[PBEsol] PdPt3 in Pm-3m: unit-cell volume (4 atoms) = 59.39 Å³
[r2SCAN] Cd3Be2S4Se in R3m: cell volume V (hexagonal axes, Z = 3) = 641.3 Å³, volume per atom = 21.38 Å³
[HSE06] CdZnSi2N4 in Pc, monoclinic: volume of the conventional unit cell (16 atoms) = 176.8 Å³
[r2SCAN] NiCuGa4 in I4/mcm: conventional cell volume = 349.9 Å³, number of formula units Z = 4, volume per atom = 14.58 Å³
[PET-OMat-S (machine-learned potential)] TiAg6Al6 in Immm: cell volume = 459.4 Å³, number of formula units Z = 2
[optB86b-vdW] α-arsenic(III) telluride in C2/m, monoclinic: cell volume = 571.8 Å³, number of atoms in the cell = 20
[r2SCAN] ZnAlSbTe in R3m: volume of the unit cell (hexagonal axes, 12 atoms) = 348.7 Å³
[MACE-MPA-0 (machine-learned potential)] GeHf2O6 in C222: conventional cell volume (Z = 2) = 399.4 Å³, volume per atom = 22.19 Å³
[r2SCAN] Ti4Zn2N in Fd-3m: volume of the conventional unit cell = 1542 Å³, number of atoms in the cell = 112
[r2SCAN] Co3Ni in P-6m2, hexagonal: unit cell volume (4 atoms) = 42.48 Å³
[PBE] SrCaRe2Bi4 in P4mm, tetragonal: volume of the conventional unit cell (8 atoms) = 217.4 Å³
[r2SCAN] Fe2Cu4PtNi in Amm2, orthorhombic: unit-cell volume = 195.4 Å³, number of atoms in the cell = 16, volume per atom = 12.21 Å³
[r²SCAN+rVV10] KEu2Cl6 in P-31m: volume of the conventional unit cell = 288.1 Å³, number of atoms in the cell = 9
[PBEsol] Ta10NiPt in C2/m, monoclinic: unit cell volume = 403.2 Å³, number of atoms in the cell = 24
[SevenNet-0 (machine-learned potential)] Sr2NiCoO6 in P4/mmm, tetragonal: unit cell volume (Z = 1) = 117.9 Å³, volume per atom = 11.79 Å³
[r2SCAN] LaTl5Te4 in C2/m, monoclinic: cell volume = 768.1 Å³, number of formula units Z = 2